First-principles data

ordered HgS<sub>0.5</sub>Te<sub>0.5</sub> (R3m, no. 160) | optB88-vdW | cell volume V (hexagonal axes): 386.9 Å³ | number of atoms in the cell: 12 | volume per atom: 32.24 Å³
CaAg6Si2 (P4/mmm) | PET-OMAD-S (machine-learned potential) | cell volume (9 atoms): 159.3 Å³ | volume per atom: 17.70 Å³
HfZr5AlAs2 (Amm2) | HSE06 | cell volume: 361.3 Å³ | number of formula units Z: 2
rock-salt InN (Fm-3m, no. 225) | r2SCAN+rVV10 | cell volume V (Z = 4): 100.6 Å³
Nb3TiC2Sn2 (P3m1) | PET-OMAD-S (machine-learned potential) | cell volume V: 122.2 Å³ | number of formula units Z: 1 | volume per atom: 15.27 Å³
wurtzite LiCl | PBE+D3(BJ) | unit cell volume (Z = 2): 79.57 Å³ | volume per atom: 19.89 Å³
Ta4NbV3W4Mo4 (Amm2) | r2SCAN | unit cell volume: 509.9 Å³ | number of atoms in the cell: 32
ICl<sub>3</sub> (P-1, no. 2) | rev-vdW-DF2 | cell volume V (8 atoms): 240.9 Å³ | volume per atom: 30.11 Å³
GeSb<sub>3</sub> (R-3m, no. 166) | PET-OMat-S (machine-learned potential) | volume of the conventional unit cell (hexagonal axes, 24 atoms): 699.1 Å³
ZnAl2SnO6 (Cm) | r2SCAN+rVV10 | volume of the unit cell (160 atoms): 1634 Å³
Cu2HgSnS2Se2 (Ama2) | r2SCAN | volume of the conventional unit cell: 734.1 Å³ | number of atoms in the cell: 32
Ta<sub>5</sub>CuS (F-43m, no. 216) | r2SCAN | unit-cell volume: 1889 Å³ | number of atoms in the cell: 112
half-Heusler ZrNiSn (F-43m, no. 216) | r2SCAN+D3 | volume of the unit cell (12 atoms): 225.4 Å³
AgFe<sub>3</sub>Se<sub>5</sub> (P1, no. 1) | r2SCAN | volume of the conventional unit cell: 217.3 Å³ | number of formula units Z: 1 | volume per atom: 24.14 Å³
LuMnN2 (I-42d) | r2SCAN | cell volume V: 195.2 Å³ | number of formula units Z: 4
AgAlGeSe<sub>4</sub> (I-4, no. 82) | r2SCAN+rVV10 | volume of the conventional unit cell: 356.2 Å³ | number of atoms in the cell: 14
Y<sub>2</sub>Ni<sub>2</sub>Ga (Immm, no. 71) | r2SCAN | unit cell volume: 183.5 Å³ | number of formula units Z: 2 | volume per atom: 18.35 Å³
GaB<sub>3</sub>P<sub>4</sub> (Cm, no. 8) | GFN1-xTB (tight binding) | cell volume: 232.1 Å³ | number of formula units Z: 2
Mg2Sn3O8 (C2/m) | SevenNet-l3i5 (machine-learned potential) | conventional cell volume: 336.3 Å³ | number of atoms in the cell: 26
HgTaNi2 (P4/mmm) | mBEEF | unit cell volume: 58.63 Å³ | number of atoms in the cell: 4
Cu<sub>2</sub>ZnSnS<sub>4</sub> (I-4, no. 82) | PBEsol+D3(BJ) | volume of the conventional unit cell (16 atoms): 302.8 Å³ | volume per atom: 18.92 Å³
ScRh<sub>3</sub>B<sub>2</sub> (P6/mmm, no. 191) | PBEsol | volume of the conventional unit cell (Z = 1): 74.22 Å³
BiInSb<sub>2</sub>S<sub>6</sub> (Cm, no. 8) | rVV10 | unit-cell volume: 505.1 Å³ | number of atoms in the cell: 20 | volume per atom: 25.26 Å³
HfNb<sub>2</sub>Se<sub>5</sub>Te (Cm, no. 8) | rVV10 | unit cell volume (Z = 2): 441.1 Å³
Ti<sub>3</sub>NbC<sub>4</sub> (R-3m, no. 166) | HSE06 | cell volume (hexagonal axes): 246.0 Å³ | number of atoms in the cell: 24 | volume per atom: 10.25 Å³
C<sub>3</sub>H<sub>6</sub>MoN<sub>2</sub>O<sub>6</sub> (P2<sub>1</sub>/m, no. 11) | r2SCAN+rVV10 | unit cell volume (Z = 2): 372.5 Å³
NiF3 (C2/m) | r2SCAN+U+rVV10 | cell volume: 184.5 Å³ | number of formula units Z: 4
GaAl<sub>2</sub>N<sub>2</sub>As (P3m1, no. 156) | PBE | cell volume (6 atoms): 85.51 Å³ | volume per atom: 14.25 Å³
Ga<sub>2</sub>AlP<sub>3</sub> (I-4m2, no. 119) | PBE | conventional cell volume (Z = 2): 254.1 Å³
Sc<sub>2</sub>CH<sub>2</sub> (P-3m1, no. 164) | HSE06+D3(BJ) | cell volume: 51.58 Å³ | number of atoms in the cell: 5
cubic CdO2 (Pa-3) | MACE-MPA-0 (machine-learned potential) | unit cell volume: 155.6 Å³ | number of formula units Z: 4
AgZnAsO<sub>4</sub> (I-4, no. 82) | LDA (remark: doubtful: it relaxed to a cell whose proportions differ from the given one's by over 8%) | unit-cell volume (Z = 2): 185.7 Å³